DFT results

Within r2SCAN + spin-orbit coupling, holes in Ca2Bi (I4/mmm) (remark: The undoped crystal's own electrons and holes change the coefficient by 10 μV/K or more up to 10¹⁹ per cm³ at 300 K, up to 10²⁰ at 600 K and up to 10²¹ at 900 K, and the second set's often at heavier doping and lower temperature too. Those values, of which some even have their sign reversed, hang on the gap, and on giving electrons and holes the same relaxation time. r2SCAN usually makes a gap too narrow. HSE06 gives these bands a gap of 0.44 eV) is found to have a Seebeck coefficient at 600 K and a carrier concentration of 1e+18 cm⁻³ of -92 μV/K, a Seebeck coefficient at 600 K and a carrier concentration of 1e+19 cm⁻³ of -80 μV/K, a Seebeck coefficient at 600 K and a carrier concentration of 1e+20 cm⁻³ of 47 μV/K and a Seebeck coefficient at 600 K and a carrier concentration of 1e+21 cm⁻³ of 123 μV/K.
Holes in AgCoS2 (R-3m) was studied in r2SCAN + spin-orbit coupling (remark: The undoped crystal's own electrons and holes change the coefficient by 10 μV/K or more up to 10¹⁹ per cm³ at 600 K and up to 10²⁰ at 900 K, and the second set's often at heavier doping and lower temperature too. Those values, of which some even have their sign reversed, hang on the gap, and on giving electrons and holes the same relaxation time. r2SCAN usually makes a gap too narrow. HSE06 gives these bands a gap of 1.23 eV), where its Seebeck coefficient at 600 K and a carrier concentration of 1e+18 cm⁻³ equals -106 μV/K, its Seebeck coefficient at 600 K and a carrier concentration of 1e+19 cm⁻³ equals 487 μV/K, its Seebeck coefficient at 600 K and a carrier concentration of 1e+20 cm⁻³ equals 327 μV/K and its Seebeck coefficient at 600 K and a carrier concentration of 1e+21 cm⁻³ equals 146 μV/K.
Valence-band holes in monoclinic Al₂Cu₂S₃Se (C2) was studied in r2SCAN + spin-orbit coupling, where its Seebeck coefficient at 600 K and a carrier concentration of 1e+18 cm⁻³ equals 695 μV/K, its Seebeck coefficient at 600 K and a carrier concentration of 1e+19 cm⁻³ equals 498 μV/K, its Seebeck coefficient at 600 K and a carrier concentration of 1e+20 cm⁻³ equals 309 μV/K and its Seebeck coefficient at 600 K and a carrier concentration of 1e+21 cm⁻³ equals 163 μV/K.
Within r2SCAN + spin-orbit coupling, valence-band holes in tetragonal IN₃Rb₂ (P4/mbm) is found to have a Seebeck coefficient at 600 K and a carrier concentration of 1e+18 cm⁻³ of 772 μV/K, a Seebeck coefficient at 600 K and a carrier concentration of 1e+19 cm⁻³ of 574 μV/K, a Seebeck coefficient at 600 K and a carrier concentration of 1e+20 cm⁻³ of 376 μV/K and a Seebeck coefficient at 600 K and a carrier concentration of 1e+21 cm⁻³ of 184 μV/K.